First-principles data

- Au2Sc5Si2 in #64: DFT-r2SCAN density 6.28 g/cm³
- C6H28N6S6Ge2 in #2: DFT-PBEsol density 1.734 g/cm³, average distance from each atom to its closest neighbor 1.265 Å, unit-cell edge length a 8.669 Å, b-axis lattice constant 10.50 Å, c-axis length 11.97 Å, mean Ge-site bond distance (CN = 4) 2.233 Å